- CuPdSn2S6 (Cm): rev-vdW-DF2 (remark: another spin order may be lower) net moment per formula unit 0.68 μB
- P4N4Br8 (I-4): r²SCAN+rVV10 net magnetic moment 0.00 μB per formula unit
- Ta2Ga (P42/mnm): r2SCAN magnetic moment per formula unit 0.00 μB
- NiMn3Te4 (C2/m): optB88-vdW (remark: another spin order may be lower) total magnetic moment 3.39 μB per formula unit
- FeNbO4 (F222): r²SCAN-L total spin moment per formula unit 0.00 μB
- MnPdPt4 (C2/m): r²SCAN+rVV10 (remark: not the ground state) magnetic moment 4.71 μB per formula unit
- Ga5Al5BiSb7As2 (P1): r2SCAN net magnetic moment 0.00 μB per formula unit
- RuIr2Co (C2/m): PBE (remark: another spin order may be lower) total spin moment 1.39 μB/formula unit
- Ba2CuWO6 (C2): r²SCAN+U total spin moment per formula unit 0.00 μB
- Mo3Ir5 (Amm2): r2SCAN net magnetic moment 0.00 μB per formula unit
- Zr4TaB2 (I4/mcm): r2SCAN magnetic moment 0.00 μB/formula unit
- LiZnGa3P4 (P-43m): r²SCANh total magnetic moment 0.00 μB/formula unit
- hexagonal CrSi2: r2SCAN magnetic moment per formula unit 0.00 μB
- In4GaPb5 (P4/mmm): PBEsol total spin moment per formula unit 0.00 μB
- Y2Zn4ThO4S5 (P-4m2): r2SCAN magnetic moment per formula unit 0.00 μB
- MgNiAu6 (P4/mmm): r2SCAN net moment per formula unit 0.23 μB
- GdNiAl4Ge2 (R-3m): optPBE-vdW (remark: other calculations of this phase find no net moment) magnetic moment per formula unit 6.94 μB
- ZrPt3 (P63/mmc): r2SCAN net magnetic moment 0.00 μB/formula unit
- trirutile Ta2VO6: HSE06 (remark: not the ground state) total spin moment 3.00 μB/formula unit
- CaBe2Ge2-type YIr2Si2: PBE net magnetic moment per formula unit 0.00 μB
- FeTa35N18 (Cm): r2SCAN magnetic moment per formula unit 0.00 μB
- LiSrCeCl6 (P-31c): r²SCAN+U magnetic moment per formula unit 1.00 μB
- LaTc2Si2 (I4/mmm): PBE total magnetic moment per formula unit 0.00 μB
- CoNi6Ga (P4/mmm): r2SCAN net magnetic moment 5.42 μB per formula unit